Calculated properties

[hybrid DFT (HSE06)] Br₆GeMgRb₂ (P-3m1): calculated least direct gap = 4.13 eV
[r²SCAN+rVV10] HgSe₄Tl₂ (Pmn2₁): calculated least direct gap = 0.18 eV
[hybrid DFT (HSE06)] c-Zr3N4 (I-43d): calculated least direct gap = 1.56 eV; vs experimental value: band gap 1.6 eV (cubic Th3P4 type, direct; spectroscopy combined with theory, soft X-ray spectroscopy)
[hybrid DFT (HSE06)] OTl₂ (R-3m): calculated least direct gap = 0.94 eV
[hybrid DFT (HSE06)] Fe₂Se₃ (Pmmn): calculated least direct gap = 1.87 eV
[hybrid DFT (HSE06)] RbAuF2 (I4/mcm): calculated least direct gap = 4.05 eV
[hybrid DFT (HSE06)] In₂Li₂SiSn (I-42d): calculated least direct gap = 0.41 eV
[HSEsol] Al₂MgSe₄ (R-3m): calculated least direct gap = 2.07 eV, density = 3.89 g/cm³, energy above competing phases = 30 meV/atom